* BaGaIO₆ in P312, #149: DFT (r2SCAN) dE_g/dP 41.1 meV/GPa, calculated band gap volume deformation potential -3.84 eV, calculated derivative of the smallest direct gap with respect to ln V -4.16 eV, K 93.5 GPa
* BaPdIrO₆ in P312, #149: DFT (r2SCAN) dE_g/dP -3.7 meV/GPa, calculated band gap volume deformation potential 0.35 eV, calculated derivative of the smallest direct gap with respect to ln V -0.04 eV, volume dependence of the magnetic moment, ∂ln m/∂ln V 0.13, K 93.5 GPa